SrS$_{3}$O$_{9}$ [P2$_{1}$] / r2SCAN (remark: without LO-TO splitting) / top zone-centre optical mode: 1312 cm-1
Mn$_{5}$In [Cmmm], uniaxially strained by +1% along [010] / PBEsol+DMFT / largest long-lived d-shell local moment in the paramagnetic state: 3.190 Bohr magnetons / max. instantaneous d moment: 3.416 Bohr magnetons
ScAlGe [Cmcm] / r2SCAN / mean interband contribution to Im ε between 800 and 2500 nm: 26.4 / average C$_{abs}$/V of a small sphere in water (λ = 700–1350 nm): 4.2 μm² per μm³ / average C$_{abs}$/V of a small sphere in water (λ = 400–700 nm): 12.0 μm² per μm³
olivine-type CaCoGeO$_{4}$ / HSE06 / max. abs. magnetic moment per Co atom (within atomic spheres): 2.65 Bohr magnetons
Ge2Sb2Se5 [P-3m1], holes / HSE06 + spin-orbit coupling / Seebeck coefficient S at T = 600 K and doping concentration 1e+18 cm⁻³: 420 uV/K / Seebeck coefficient S at T = 600 K and doping concentration 1e+19 cm⁻³: 294 uV/K / Seebeck coefficient S at T = 600 K and doping concentration 1e+20 cm⁻³: 184 uV/K
Li4AlOsO6 [C2] / r2SCAN / formation energy relative to the convex hull: 1 meV per atom / E$_{coh}$: 5.12 eV/atom / mass density: 5.47 g cm⁻³ / formation energy with SOC: -2.194 eV/atom
Ba$_{2}$SrCaSb$_{2}$O [Immm] / r2SCAN + spin-orbit coupling (remark: The undoped crystal's own electrons and holes change the coefficient by 10 μV/K or more up to 10¹⁹ per cm³ at 900 K, and the second set's often at heavier doping and lower temperature too. Those values hang on the gap, and on giving electrons and holes the same relaxation time. r2SCAN usually makes a gap too narrow. HSE06 gives these bands a gap of 0.76 eV) / Seebeck tensor component S$_{aa}$ at 300 K without doping: 111 uV/K / Seebeck tensor component S$_{aa}$ at 600 K without doping: 77 uV/K / Seebeck tensor component S$_{aa}$ at 900 K without doping: 48 uV/K / intrinsic Seebeck coefficient along the b axis at 300 K: -236 uV/K / intrinsic Seebeck coefficient along the b axis at 600 K: -157 uV/K / intrinsic Seebeck coefficient along the b axis at 900 K: -134 uV/K
La$_{2}$Zr$_{2}$O$_{7}$ [C2/m], interstitial Zr, at the chemical potential limit most favorable to the defect / r2SCAN with HSE06 band edges (remark: further charges may be stable) / charge-state -2 formation energy (E$_{F}$ at the VB maximum): 14.27 eV / charge-state -3 formation energy (E$_{F}$ at the VB maximum): 19.85 eV / charge-state -4 formation energy (E$_{F}$ at the VB maximum): 26.04 eV